DFT results

* 2H-WSe2 (space group P63/mmc): r2SCAN+rVV10 distance to the next valence band 0.43 eV
* CsHgHoTe₃ (space group Cmcm, no. 63): r2SCAN+rVV10 distance to the next valence band 0.11 eV
* α-lanthanum sulfide: r2SCAN+rVV10 distance to the next valence band 0.15 eV
* Ga₂N₄Sr₃ (space group C2/c, no. 15): r²SCAN distance to the next valence band 0.16 eV
* Nd₂Rb₂Se₆Zr (space group C2/m, no. 12): r2SCAN+rVV10 distance to the next valence band 0.00 eV
* I₃Li₂O₉Rb (space group P2₁/c, no. 14): r²SCAN distance to the next valence band 0.00 eV
* C₆H₄N₂O₇U (space group P2₁2₁2₁, no. 19): r2SCAN+rVV10 distance to the next valence band 0.00 eV
* Br₈Ca₂CdSn (space group P2/m, no. 10): r2SCAN+rVV10 distance to the next valence band 1.08 eV